{"compound": "MnNiGe", "space_group": "R3m", "method": "r2SCAN", "net moment [μB/formula unit]": 3.62}
{"compound": "AsY", "space_group": "F-43m", "method": "HSE06", "net moment [μB/formula unit]": 0.00}
{"compound": "AgLu17O32Sr6", "space_group": "P1", "method": "HSE06", "net moment [μB/formula unit]": 0.00}
{"compound": "Pt3Si", "space_group": "Pnma", "method": "r2SCAN", "net moment [μB/formula unit]": 0.00}
{"compound": "Ag4CrNaO4", "space_group": "Pmmn", "method": "r2SCAN", "remark": "another spin order may be lower", "net moment [μB/formula unit]": 2.8}
{"compound": "I2Ni2RuY4", "space_group": "P-3m1", "method": "r²SCAN+rVV10", "net moment [μB/formula unit]": 0.00}
{"compound": "Ba2Br5Cs", "space_group": "I4/mcm", "method": "r²SCAN+rVV10", "net moment [μB/formula unit]": 0.00}
{"compound": "CdNi2Ru", "space_group": "Fm-3m", "method": "SCAN", "remark": "another spin order may be lower", "net moment [μB/formula unit]": 2.88}
{"compound": "Gd3LuS6", "space_group": "Pmma", "method": "r²SCAN+rVV10", "net moment [μB/formula unit]": 7.0}
{"compound": "CCl8Zr", "space_group": "P-1", "method": "r2SCAN", "net moment [μB/formula unit]": 0.00}
{"compound": "inverse weberite MnVF5·2H2O", "method": "r²SCAN+U", "net moment [μB/formula unit]": 0.00}
{"compound": "C2HfNb", "space_group": "P4/mmm", "method": "r2SCAN", "net moment [μB/formula unit]": 0.00}
{"compound": "Pd2InSn", "space_group": "Fm-3m", "method": "r2SCAN", "net moment [μB/formula unit]": 0.00}
{"compound": "Cd2CsLiTe3", "space_group": "P222_1", "method": "r²SCAN+rVV10", "net moment [μB/formula unit]": 0.00}
{"compound": "Ca2Na3O6Os", "space_group": "C2/m", "method": "r2SCAN", "net moment [μB/formula unit]": 0.00}
{"compound": "LiSrScTe3", "space_group": "Cmcm", "method": "r²SCAN+rVV10", "net moment [μB/formula unit]": 0.00}
{"compound": "Te6TiZn2Zr", "space_group": "P-3m1", "method": "r²SCAN+rVV10", "net moment [μB/formula unit]": 0.00}
{"compound": "InHF2", "space_group": "Pnma", "method": "r²SCAN+rVV10", "net moment [μB/formula unit]": 0.00}
{"compound": "orthorhombic GdO3Sc", "method": "PBE", "remark": "in its own antiferromagnetic order", "net moment [μB/formula unit]": 0.00}
{"compound": "Ba6In2O", "space_group": "P2_1/c", "method": "r2SCAN", "remark": "the magnetic order is undecided", "net moment [μB/formula unit]": 0.91}
{"compound": "AsIn", "method": "r²SCAN+rVV10", "net moment [μB/formula unit]": 0.00}
{"compound": "AlIn31O48", "space_group": "R3", "method": "r²SCANh", "net moment [μB/formula unit]": 0.00}
{"compound": "CoO6RuSr", "space_group": "P312", "method": "r2SCAN", "remark": "other calculations of this phase find no net moment", "net moment [μB/formula unit]": 1.00}
{"compound": "AuTiZn", "space_group": "P4mm", "method": "SOGGA", "net moment [μB/formula unit]": 0.20}